First-principles data

Sn7Ge3Pb2 [P3m1, #156] by r2SCAN -> enthalpy of formation 0.09 eV per atom